Calculated properties

## monoclinic K2NaH3Cl6 (C2/m, no. 12)
HSE06 results
volume of the conventional unit cell: 686.0 Å³
number of atoms in the cell: 24
volume per atom: 28.58 Å³

## MnAl2GeO6 (R3)
MACE-MPA-0 (machine-learned potential) results
unit cell volume (hexagonal axes, 30 atoms): 294.7 Å³
volume per atom: 9.822 Å³

## CaRu3B2 (P6/mmm)
PBEsol results
conventional cell volume: 77.37 Å³
number of formula units Z: 1

## monoclinic CdZnSiTe2Se2 (C2, no. 5)
r2SCAN results
cell volume (Z = 2): 396.1 Å³

## orthorhombic TiNb2Si6 (C222, no. 21)
PBEsol results
volume of the conventional unit cell: 255.6 Å³
number of formula units Z: 2

## RuPt6Ni (P4/mmm)
HSE12s results
remark: doubtful
conventional cell volume: 118.7 Å³
number of atoms in the cell: 8

## Zn14As2S17 (Cm)
r2SCAN+rVV10 results
unit cell volume (Z = 4): 2746 Å³

## tetragonal LaCuAs2 (I4/mmm, no. 139)
r2SCAN results
unit cell volume (16 atoms): 333.1 Å³

## tetragonal Hg2SSe (P-4m2, no. 115)
RPBE+D3 results
unit cell volume: 112.9 Å³
number of formula units Z: 1

## Nb2GaC MAX phase (P63/mmc)
rVV10 results
cell volume V (8 atoms): 118.7 Å³

## orthorhombic GeSiO4 (Pmn2_1, no. 31)
PET-OMat-S+D3(BJ) (machine-learned potential) results
unit cell volume: 104.7 Å³
number of formula units Z: 2

## tetragonal Ba2Pd4Sb3P (P-4m2, no. 115)
r2SCAN results
volume of the conventional unit cell: 234.2 Å³
number of formula units Z: 1